Crystal; Symmetry; System; Theory; Remark; Result
BaYPd2P2 (barium yttrium palladium phosphide); P-3m1; -; r2SCAN meta-GGA; -; "mean Bader basin volume (Ba) 25.9 Å³; mean Bader basin volume (Y) 14.7 Å³; mean Bader basin volume (Pd) 21.4 Å³; mean Bader basin volume (P) 22.8 Å³"
Al2La6CO; Fm-3m; -; r2SCAN meta-GGA; -; "field gradient Vzz (La) -21.6 ×10²¹ V/m²; field gradient's asymmetry (La) 0.00; quadrupole coupling size (La) 107 MHz; highest NQR line (La) 23.0 MHz; field gradient Vzz (Al) 0.00 ×10²¹ V/m²; field gradient Vzz (C) 0.00 ×10²¹ V/m²"
YAl2N3 (yttrium aluminum nitride); Cmc21; p-type carriers; HSE06 + SOC; -; "Seebeck coefficient at 300 K (doping 1e+18 per cm³) 536 μV/K; Seebeck coefficient at 300 K (doping 1e+19 per cm³) 340 μV/K; Seebeck coefficient at 300 K (doping 1e+20 per cm³) 167 μV/K; Seebeck coefficient at 300 K (doping 1e+21 per cm³) 78 μV/K"
Ba3Lu4O9 (barium lutetium oxide); R3; -; mBEEF; -; formation energy -3.49 eV per atom
LaTh3N4; Cmmm; -; r2SCAN meta-GGA; -; "unscreened plasma energy of free electrons 4.84 eV; least unscreened plasma energy over polarisations 4.68 eV; lowest plasmon 2.25 eV; width of clear window above plasmon 0.00 eV; plasmonic quality −ε1/ε2 at 633 nm 1.5; sunlight absorbed by an opaque piece 37 %"
cubic YOF; F-43m; conduction-band electrons; HSE06 + SOC; -; "Seebeck coefficient at 900 K (doping 1e+18 per cm³) -826 μV/K; Seebeck coefficient at 900 K (doping 1e+19 per cm³) -628 μV/K; Seebeck coefficient at 900 K (doping 1e+20 per cm³) -430 μV/K; Seebeck coefficient at 900 K (doping 1e+21 per cm³) -239 μV/K"
a-Ge0.28Te0.45Se0.1S0.17; -; -; r²SCAN+rVV10; a learned potential made the glass; density 4.69 g/cm³
2H delafossite InCuO2; -; conduction-band electrons; HSE06 + SOC; -; "Seebeck coefficient at 900 K (doping 1e+18 per cm³) -540 μV/K; Seebeck coefficient at 900 K (doping 1e+19 per cm³) -343 μV/K; Seebeck coefficient at 900 K (doping 1e+20 per cm³) -162 μV/K"
La2Mg3Co2Al; Cm; -; r2SCAN meta-GGA; -; mean interband ε2 from 800 to 2500 nm 28
rhombohedral UCaO4; -; p-type carriers; r²SCAN + SOC; -; "Seebeck coefficient at 600 K (doping 1e+18 per cm³) 860 μV/K; Seebeck coefficient at 600 K (doping 1e+19 per cm³) 662 μV/K; Seebeck coefficient at 600 K (doping 1e+20 per cm³) 464 μV/K; Seebeck coefficient at 600 K (doping 1e+21 per cm³) 266 μV/K"
Cu2IrO5 (copper iridium oxide); C2/c; -; r2SCAN meta-GGA; -; volume 10.2 Å³ per atom
Ca2Cu2O5; Pna21; -; r2SCAN meta-GGA; -; theoretical band gap 1.35 eV
AuO; C2/m; -; r²SCAN+rVV10; -; formation energy -0.08 eV per atom
Sr-In-Al compound Sr2In3Al; Cm; -; r2SCAN meta-GGA; -; "mean Bader charge (Sr) 1.32 e; mean Bader charge (In) -0.86 e; mean Bader charge (Al) -0.06 e"
hexagonal GaN (11-20) deposited on KF (100); -; -; r²SCAN+rVV10; -; "work of separation 0.901 J/m²; shortest distance across 2.05 Å; interface dipole 3.27 eV"
L10 PtV; -; -1% biaxial strain in the (001) plane; MEAM (force field); -; lowest optical phonon at the zone centre (negative if imaginary) 211.6 cm⁻¹
a-La0.78Ta0.14Zr0.08O1.68; -; -; r²SCAN with HSE06's shift; a learned potential made the glass; "theoretical Tauc gap 5.04 eV; refractive index at 633 nm 2.078"
Ba-Mg-Zn compound Ba2Mg2Zn15; R-3m; -; r2SCAN meta-GGA; -; electrons outside the atoms per formula unit 0.08
MgZn2Se3 (magnesium zinc selenide); I-4m2; -; DFT (PBEsol); -; "hole mass (harmonic mean over directions) 0.301 m_e; shear modulus (Hill average) 22.67 GPa; Young's modulus (Hill average) 60.23 GPa; elastic constant C11 96.81 GPa; elastic constant C12 29.07 GPa"
PdZrTe3; P21/m; -; r²SCAN+rVV10; -; states at Fermi level with spin-orbit coupling 0.62 per eV per atom
Ti2Pt2InSb; I-42d; -; r2SCAN meta-GGA; -; "rms displacement along one axis at 0 K (Ti) 0.041 Å; rms displacement along one axis at 0 K (Pt) 0.029 Å; rms displacement along one axis at 0 K (In) 0.034 Å; rms displacement along one axis at 0 K (Sb) 0.033 Å"
Ti-Nb-V-Zn compound TiNbVZn; P4mm; -; r2SCAN meta-GGA; -; formation energy -0.07 eV per atom
LaSi10 (lanthanum silicide); P63/mmc; -; r2SCAN meta-GGA; -; states at the Fermi level 0.32 per eV per atom
TiNb2N3 (titanium niobium nitride); P-6m2; C replacing N (C_N) (next to 6 Nb), 1 in 12; MS-PBEl; doubtful: it includes the strain energy of another functional's geometry; substitution energy 1.81 eV
NaTl3Pa2Te6; C2/m; -; r²SCAN+rVV10; -; volume 35.3 Å³ per atom
C16H10O6; P21/c; -; HSE06 hybrid DFT; -; "theoretical least direct gap 4.62 eV; theoretical band gap with spin-orbit coupling 4.57 eV"
LaZrNi2Ge2 (lanthanum zirconium nickel germanide); P-3m1; -; DFT (PBEsol); -; "elastic constant C33 159.5 GPa; elastic constant C44 58.85 GPa; Poisson's ratio (Hill average) 0.279; longitudinal speed of sound in a polycrystal 5.134 km/s; transverse speed of sound in a polycrystal 2.841 km/s; elastic Debye temperature 360.4 K"
C2H6KN4O4P; Fdd2; -; r²SCAN and r²SCAN+rVV10; -; "largest Pockels coefficient 1.55 pm/V; largest n3r 6.38 pm/V; largest n3r over the permittivity along the field 1.25 pm/V"
SrP (10-10) on top of NaHoS2 (10-14); -; -; r²SCAN+rVV10 with HSE06 band edges; 4f levels left out; "valence offset (film less substrate) 1.63 eV; conduction offset (film less substrate) -0.342 eV"
Nb2PTe2; R-3m; -; r²SCAN+rVV10; -; theoretical band gap 0.00 eV
AgZnVO4; I-4; Ag on Zn's site; DD-RSH-CAM; further charges may be stable; "transition level above valence band (+1/0) 0.08 eV; transition level below conduction band (+1/0) 5.53 eV; transition level above valence band (0/-1) 2.17 eV; transition level below conduction band (0/-1) 3.44 eV"
Nb-Al compound Nb3Al2; P4/mbm; -; r2SCAN meta-GGA; -; volume 17.1 Å³ per atom